Computed values

With DFT (r2SCAN), we obtain for AcCu2GeSi (I4mm) an energy above the convex hull of 0.0 meV atom⁻¹, an energy of cohesion of 4.50 eV/atom, a DOS at the Fermi level of 0.29 per eV per atom, a bare Sommerfeld coefficient of 3.40 mJ/(mol K²), a mass density of 8.10 g cm⁻³ and a formation enthalpy with spin-orbit coupling of -0.527 eV/atom.